We ran r2SCAN on Ge₅Si₃ (Cm, #8) and found that its cell volume V is 346.7 Å³ and its number of formula units Z is 2.

When Ca₂TiO₄ (I4/mmm, #139) is calculated with PBEsol, the cell volume V (Z = 2) is 172.3 Å³ and the volume per atom is 12.31 Å³.